DFT results

At the r²SCAN level, interstitial Br in MgCdO2 (R-3m) shows a change of the cell's net moment with one Br atom added of 1 μB.